Simulation summary

compound & space group & theory & result \\
\hline
Zr2Ru3GeSi3 & Amm2 & PBEsol & conventional cell volume 274.1 Å³; number of formula units Z 2; volume per atom 15.23 Å³ \\
Sc2RuAu & Fm-3m & PBEsol & conventional cell volume (16 atoms) 276.6 Å³ \\
intermetallic AuSn2 & Pbca & r2SCAN & conventional cell volume (24 atoms) 591.6 Å³; volume per atom 24.65 Å³ \\
TiW3N6 & P63/mcm & r2SCAN & conventional cell volume (20 atoms) 221.6 Å³; volume per atom 11.08 Å³ \\
rubidium platinum nickel hydride (Rb4PtNiH4) & P4/mmm & MACE-MPA-0 (machine-learned potential) & conventional cell volume 238.8 Å³; number of atoms in the cell 10 \\
mercury telluride (HgTe) & Pnma & BEEF-vdW & conventional cell volume 304.7 Å³; number of formula units Z 4 \\
hafnium niobium selenide (Hf3NbSe8) & C2/m & vdW-DF-cx & conventional cell volume (Z = 2) 571.5 Å³ \\
lead niobium oxide (PbNb2O6) & C2/m & PBEsol & conventional cell volume 264.5 Å³; number of atoms in the cell 18 \\